Computed values

Within PBEsol, tetragonal OsGaAl [No. 107] is found to have a conventional cell volume of 82.78 Å³ and a number of atoms in the cell of 6.
Within PBE+D3(BJ), AuSbPF [P3m1] is found to have a unit cell volume of 167.0 Å³ and a number of atoms in the cell of 8.